| Formula | Symmetry | Method | Bulk modulus [GPa] |
|---|---|---|---|
| SnPb2O6 | C2/m | SevenNet-l3i5 (machine-learned potential) | 83 |
| hexagonal BiZrHfAs | P-6m2 | r²SCAN | 110 |
| monoclinic Nb8Ta3 | C2/m | r²SCAN | 182 |
| trigonal AlGa2Pt2 | P-3m1 | r²SCAN | 162 |